{"compound": "Rb3Au3Cl8", "space_group": "C2/c, No. 15", "method": "r²SCAN+rVV10", "calculated band gap [eV]": 0.58}